First-principles data

r2SCAN meta-GGA run on rutile WO2 (P42/mnm) finished: unit-cell volume (6 atoms) = 66.00 Å³
HSE06 hybrid DFT run on PtRh4 (I4/m) finished: volume of the conventional unit cell (10 atoms) = 138.1 Å³